Computed values

r²SCAN+U gives Ni2W2SiO10 (space group Cc, no. 9) a density of 6.85 g/cm³. DFT (r2SCAN) gives ordered Sc3Te0.5Se1.5 (space group P21/m, no. 11) a field gradient Vzz (Te) of 8.56 ×10²¹ V/m² and a field gradient's asymmetry (Te) of 0.93. DFT (r2SCAN) predicts that the (100) Ca2YGa8 surface (space group Immm, no. 71) (outermost layer Ca2YGa8, subsurface Ca2YGa8) has a work function of 4.07 eV. DFT (r2SCAN) gives Bi14O16(SO2)(SO4)4 (space group C2, no. 5) a volume of 15.4 Å³ per atom. DFT (r2SCAN) predicts that La6Sb4O12Se3 (space group Fd-3m, no. 227) has an elastic constant (C11) of 135 GPa, an elastic constant (C12) of 66.5 GPa and an elastic constant (C44) of 36.6 GPa. DFT (r2SCAN) gives La4CoNi (space group P21/m) a quadrupole coupling size (Ni) of 41.2 MHz and a highest NQR line (Ni) of 22.8 MHz. DFT (r2SCAN) gives Cu2P7 (space group C2/m, no. 12) an electron mass (at 31° from the normal to the ab plane) of 0.55 m_e, an electron mass (at 31° from a) of 1.2 m_e and an electron mass (along b) of 1.5 m_e. DFT (r2SCAN) gives the neutral point defect V_Cd in ordered Mg0.5Cd0.5SiP2 (space group I-4, no. 82) (Cd-rich) a defect formation energy of 3.37 eV. r²SCAN+rVV10 gives rhombohedral YOF(0001) on top of rhombohedral CsICl2(01-12) a work of separation of 0.18 J/m², a shortest distance across of 2.88 Å and an interface dipole of 0.18 eV. r²SCAN with spin–orbit coupling predicts that LiBiPt2O4 (space group P4/nmm, no. 129) has a valence spin splitting of 0.00 meV, a valence spin splitting coefficient α of 0.00 eV Å, a conduction spin splitting of 0.00 meV and a conduction spin splitting coefficient α of 0.00 eV Å. r²SCAN with spin–orbit coupling predicts that RhP3 (space group Im-3, no. 204) (remark: The undoped crystal's own electrons and holes change the coefficient by 10 μV/K or more up to 10²⁰ per cm³ at 300 K, up to 10²⁰ at 600 K and up to 10²⁰ at 900 K, and the second set's often at heavier doping and lower temperature too. Those values, of which some even have their sign reversed, hang on the overlap, and on giving electrons and holes the same relaxation time. r2SCAN can close a real gap. HSE06 gives these bands no gap) has a undoped Seebeck coefficient with scattering by density of states (300 K) of 98 μV/K, a undoped Seebeck coefficient with scattering by density of states (600 K) of 61 μV/K and a undoped Seebeck coefficient with scattering by density of states (900 K) of 49 μV/K. DFT (r2SCAN) predicts that Mg3Zn3S4Se2 (space group P3m1, no. 156) (+2% uniaxial strain along [1-100], other dimensions held) has a computed smallest direct gap of 2.464 eV. DFT (r2SCAN) predicts that HfRhPdGa (space group I-4m2, no. 119) has a mean Bader basin volume (Hf) of 12.5 Å³, a mean Bader basin volume (Rh) of 18.5 Å³, a mean Bader basin volume (Pd) of 17.6 Å³ and a mean Bader basin volume (Ga) of 13.8 Å³. r²SCAN+U gives SrBiMnFeO6 (space group R3, no. 146) a site moments (Mn) of 2.77 μB and a site moments (Fe) of 3.93 μB. DFT (r2SCAN) predicts that Sr3Ag2In9 (space group Immm, no. 71) has a bulk modulus of 46 GPa. DFT (r2SCAN) gives La2Ag4Zn3 (space group Fmmm) a states at the Fermi level of 0.51 per eV per atom.